With MACE-MPA-0 (machine-learned potential), we obtain for Al5Co2PtRu2 (space group P4mm) a cell volume (10 atoms) of 130.1 Å³.
Calculations on Cs2HgPbSe4 (space group I-4) with HSE06 yield a cell volume of 610.1 Å³ and a number of formula units Z of 2.
Calculations on CHf2N4Zr3 (space group R-3m) with SevenNet-l3i5 (machine-learned potential) yield a cell volume V (hexagonal axes, 30 atoms) of 366.5 Å³.
Calculations on LiNbO3-type MnO3Ti with r2SCAN+U yield a volume of the conventional unit cell (hexagonal axes) of 323.1 Å³ and a number of formula units Z of 6.
With PET-OMat-S+D3(BJ) (machine-learned potential), we obtain for Ga3InSe2Te2 (space group R3m) a volume of the conventional unit cell (hexagonal axes, 24 atoms) of 679.1 Å³ and a volume per atom of 28.30 Å³.
With PET-OMAD-S (machine-learned potential), we obtain for IrAsTe (space group P213) a unit cell volume of 236.3 Å³ and a number of formula units Z of 4.
Calculations on AlLuO3 (space group R-3c) with r²SCAN yield a unit cell volume (hexagonal axes, Z = 6) of 383.0 Å³.
With MEAM (force field), we obtain for delta-Al3Ni2 a unit-cell volume (5 atoms) of 69.90 Å³.
Calculations on AsSeTa (space group P4/nmm) with GGA-PBEsol yield a unit cell volume of 108.2 Å³, a number of formula units Z of 2 and a volume per atom of 18.04 Å³.
With GGA-PBEsol, we obtain for Lu2Sc2Si3 (space group P-6m2) a cell volume V (Z = 1) of 171.2 Å³.
Calculations on Fe3Se4 (space group Pmm2) with GGA-PBE yield a volume of the unit cell (Z = 1) of 171.8 Å³.
Calculations on Al6CuRh5 (space group Cmmm) with GGA-PBEsol yield a unit cell volume of 315.0 Å³, a number of formula units Z of 2 and a volume per atom of 13.12 Å³.
Calculations on AsBa24O60Sc23 (space group Pm) with r²SCAN yield a unit cell volume of 1690 Å³ and a number of atoms in the cell of 108.
With GGA-PBEsol, we obtain for GeNiTa (space group P4/nmm) a volume of the conventional unit cell (6 atoms) of 83.98 Å³.
With PET-MAD-S 1.6 (machine-learned potential), we obtain for Al4P3Sb (space group P-43m) a unit cell volume (8 atoms) of 180.7 Å³ and a volume per atom of 22.59 Å³.
With r²SCAN, we obtain for NiP4Si (space group P2/m) a volume of the conventional unit cell (Z = 1) of 90.12 Å³.
With PET-OMat-S (machine-learned potential), we obtain for AsCeNi (space group P6_3/mmc) a cell volume (Z = 2) of 115.0 Å³.
With r²SCAN, we obtain for Sr2PdTeO6 (space group C2/m) a unit cell volume (20 atoms) of 276.6 Å³.
Calculations on AsMgPSn (space group Cc) with r2SCANh yield a unit cell volume of 417.6 Å³ and a number of formula units Z of 4.
With PET-OMat-S (machine-learned potential), we obtain for Lu6Se5 (space group C2/m) a unit cell volume (22 atoms) of 519.1 Å³.
Calculations on Ag2CuSbTe4 (space group Cmmm) with GGA-PBEsol yield a unit cell volume (Z = 2) of 383.9 Å³ and a volume per atom of 23.99 Å³.
Calculations on BaIn9Ir2 (space group P6/mmm) with r²SCAN yield a volume of the conventional unit cell (Z = 1) of 298.4 Å³.
Calculations on Mn2NiLiSb2 (space group R3m) with GGA-PBEsol yield a unit cell volume (hexagonal axes) of 311.7 Å³ and a number of atoms in the cell of 18.
With PET-OMAD-S (machine-learned potential), we obtain for C6Nb5Ta (space group Pmm2) a unit-cell volume (Z = 1) of 135.8 Å³.
Calculations on Co3Si4 (space group C2/m) with r²SCAN yield a unit cell volume (Z = 2) of 173.2 Å³ and a volume per atom of 12.37 Å³.
With r2SCAN+rVV10, we obtain for Bi2CaZn (space group I4/mmm) a volume of the conventional unit cell of 433.6 Å³ and a number of formula units Z of 4.
With r²SCAN, we obtain for CuNbO3 (space group P-1) a unit cell volume (Z = 4) of 288.4 Å³.
Calculations on PdSn4 (space group Ccce) with GGA-PBE yield a unit-cell volume (20 atoms) of 494.8 Å³.
Calculations on GeSiO4 (space group Cmmm) with MACE-MPA-0+D3(BJ) (machine-learned potential) yield a unit cell volume of 104.7 Å³ and a number of atoms in the cell of 12.
With r²SCAN, we obtain for InLaN5Sc3 (space group C2/m) a volume of the conventional unit cell (80 atoms) of 1034 Å³.
Calculations on F6GdRb3 (space group P2_1/c) with r2SCAN+rVV10 yield a unit cell volume of 414.2 Å³ and a number of formula units Z of 2.
Calculations on AgIr6Pt (space group P4/mmm) with PET-OMat-S (machine-learned potential) yield a unit-cell volume of 119.7 Å³ and a number of atoms in the cell of 8.